{"formula": "AlAgTa6", "sg": "Pm-3", "xc": "PET-OMat-S (machine-learned potential)", "volume of the conventional unit cell (Z = 1) [Å³]": 142.6}
{"formula": "CuNi3Co4", "sg": "P2/m", "xc": "DFT-PBEsol", "unit-cell volume (8 atoms) [Å³]": 83.92}
{"formula": "Al3Ir2Y", "sg": "P6/mmm", "xc": "LAK", "unit cell volume (6 atoms) [Å³]": 103.8}
{"formula": "TiHfSi", "sg": "P-62m", "xc": "DFT-HSE06", "conventional cell volume [Å³]": 153.8, "number of atoms in the cell": 9, "volume per atom [Å³]": 17.08}
{"formula": "PbAgY", "sg": "P6_3/mmc", "xc": "DFT-r2SCAN", "unit cell volume (Z = 2) [Å³]": 148.6}
{"formula": "Al7O3N5", "sg": "R3m", "xc": "DFT-r2SCAN", "cell volume (hexagonal axes) [Å³]": 447.7, "number of atoms in the cell": 45}
{"formula": "Fe2GeO5", "sg": "Ima2", "xc": "DFT-HSE06", "cell volume V (Z = 8) [Å³]": 1002}
{"formula": "Pt3ScB", "sg": "P4/nmm", "xc": "DFT-r2SCAN", "cell volume V [Å³]": 150.1, "number of formula units Z": 2, "volume per atom [Å³]": 15.01}
{"formula": "hafnium silicate", "sg": "P-3m1", "xc": "DFT-PBE", "cell volume V [Å³]": 272.8, "number of formula units Z": 2, "volume per atom [Å³]": 22.74}
{"formula": "CuTeSeCl", "sg": "P2_1/c", "xc": "r2SCAN+D4", "conventional cell volume [Å³]": 405.1, "number of atoms in the cell": 16, "volume per atom [Å³]": 25.32}
{"formula": "TiZr2Se3Te3", "sg": "P3m1", "xc": "rVV10", "unit-cell volume [Å³]": 248.3, "number of atoms in the cell": 9, "volume per atom [Å³]": 27.59}
{"formula": "Fr2BaSrF6", "sg": "Fm-3m", "xc": "MS1", "cell volume [Å³]": 977.8, "number of formula units Z": 4}
{"formula": "Hf5Ga2C3", "sg": "R-3m", "xc": "DFT-r2SCAN", "cell volume (hexagonal axes) [Å³]": 464.7, "number of atoms in the cell": 30}
{"formula": "PdCo2", "sg": "I4/mmm", "xc": "DFT-PBE", "cell volume V [Å³]": 74.97, "number of formula units Z": 2, "volume per atom [Å³]": 12.49}
{"formula": "Pd6FeMn", "sg": "Fm-3m", "xc": "DFT-PBEsol", "unit cell volume [Å³]": 454.0, "number of atoms in the cell": 32, "volume per atom [Å³]": 14.19}
{"formula": "AgMgP", "sg": "P4/nmm", "xc": "DFT-PBEsol", "unit cell volume [Å³]": 103.8, "number of atoms in the cell": 6}